We ran PBEsol on CsV₂S₂O (space group P4/mmm) and found that its volume is 18.6 Å³/atom. When Ca3TcO6 (space group R-3) is calculated with r²SCAN, the magnetisation is 0.085 T. We ran r2SCAN+rVV10 on La₄SbP₂O (space group Cmcm) and found that its energy of formation is -2.08 eV/atom. We ran PBEsol on AgIn4AlSe8 (space group P-42m) and found that its calculated smallest direct gap is 0.470 eV. We ran r2SCAN+U and HSE06 on MnSc₂TeO₈ (space group Cmmm) and found that its static permittivity is 16.9. When Fm-3m BaS(100) on F-43m ScAuSn(100) is calculated with r2SCAN+rVV10 with HSE06 band edges, the valence offset (film less substrate) is -3.28 eV and the conduction offset (film less substrate) is -0.375 eV. When Ag2BiInS4 (space group Pmn21) is calculated with r2SCAN+rVV10, the vibrational free energy (50 K) is 27 meV/atom, the vibrational free energy (100 K) is 20 meV/atom, the vibrational free energy (200 K) is -7 meV/atom, the vibrational free energy (298 K) is -44 meV/atom, the vibrational free energy (600 K) is -200 meV/atom and the vibrational free energy (1000 K) is -467 meV/atom. When MgZn2S3 (space group Imm2) is calculated with r²SCAN, the gap slope with pressure is 63.8 meV/GPa, the calculated gap slope with log volume is -4.57 eV, the calculated least direct gap slope with log volume is -4.57 eV and the hydrostatic bulk modulus is 71.5 GPa.